DFT (r2SCAN) run on ThCu2P2 in P-3m1 finished: bulk modulus B = 117 GPa
DFT (r2SCAN) run on Ca2Pd6BSb in R-3m finished: bulk modulus B = 101 GPa